First-principles data

r2SCAN+rVV10 predicts that BaSb2Te4 in Fdd2 has a nearest neighbours (Sb–Te) of 2.86 Å and a nearest neighbours (Ba–Te) of 3.43 Å.

r2SCAN+rVV10 predicts that La2Y2O in P4/mmm has a nearest neighbours (Y–O) of 2.31 Å, a nearest neighbours (La–O) of 2.68 Å and a nearest neighbours (La–Y) of 3.54 Å.

DFT (r2SCAN) gives NaFeTaSe3 (sodium iron tantalum selenide) in #11 a nearest neighbours (Fe–Se) of 2.41 Å, a nearest neighbours (Ta–Se) of 2.57 Å and a nearest neighbours (Na–Se) of 2.96 Å.

r2SCAN+rVV10 predicts that C8H8Cl3N3O4S2 in P-1 has a nearest neighbours (H–N) of 1.02 Å, a nearest neighbours (C–H) of 1.08 Å, a nearest neighbours (C–N) of 1.35 Å, a nearest neighbours (C–C) of 1.38 Å, a nearest neighbours (O–S) of 1.43 Å and a nearest neighbours (C–Cl) of 1.72 Å.